DFT results

* BaMgGa [Pnma]: DFT-r2SCAN R at λ = 450 nm 55 %, R at λ = 550 nm 50 %, R at λ = 633 nm 52 %, R at λ = 650 nm 51 %
* La$_2$IrAl$_3$ [P6$_3$/mmc]: DFT-r2SCAN R at λ = 450 nm 57 %, R at λ = 550 nm 57 %, R at λ = 633 nm 58 %, R at λ = 650 nm 58 %
* Sc$_3$Ir$_4$Zn [R$\bar{3}$m]: DFT-r2SCAN R at λ = 450 nm 38 %, R at λ = 550 nm 51 %, R at λ = 633 nm 57 %, R at λ = 650 nm 58 %
* Ba$_4$Se$_3$Cl [I4/mmm]: r2SCAN+rVV10 R at λ = 450 nm 12 %, R at λ = 550 nm 8 %, R at λ = 633 nm 5 %, R at λ = 650 nm 4 %
* ScPd$_5$In$_4$ [P4/mmm]: DFT-r2SCAN R at λ = 450 nm 39 %, R at λ = 550 nm 53 %, R at λ = 633 nm 54 %, R at λ = 650 nm 55 %
* YRhGa$_4$ [Pmma]: DFT-r2SCAN R at λ = 450 nm 60 %, R at λ = 550 nm 59 %, R at λ = 633 nm 60 %, R at λ = 650 nm 60 %
* YCoRhSi$_2$ [I$\bar{4}$m2]: DFT-r2SCAN R at λ = 450 nm 42 %, R at λ = 550 nm 43 %, R at λ = 633 nm 51 %, R at λ = 650 nm 54 %
* La$_2$PtZn$_4$Ga$_3$ [P$\bar{4}$m2]: DFT-r2SCAN R at λ = 450 nm 52 %, R at λ = 550 nm 58 %, R at λ = 633 nm 58 %, R at λ = 650 nm 58 %
* Cu$_5$GaGe [Cmcm]: DFT-r2SCAN R at λ = 450 nm 54 %, R at λ = 550 nm 56 %, R at λ = 633 nm 64 %, R at λ = 650 nm 65 %
* Mg$_2$Ag$_3$Ga [Cmmm]: DFT-r2SCAN R at λ = 450 nm 70 %, R at λ = 550 nm 68 %, R at λ = 633 nm 73 %, R at λ = 650 nm 75 %
* ScNi$_2$P$_2$ [I4/mmm]: DFT-r2SCAN R at λ = 450 nm 47 %, R at λ = 550 nm 48 %, R at λ = 633 nm 49 %, R at λ = 650 nm 50 %
* AgAuSn4 [I-4m2]: DFT-r2SCAN R at λ = 450 nm 84 %, R at λ = 550 nm 85 %, R at λ = 633 nm 85 %, R at λ = 650 nm 85 %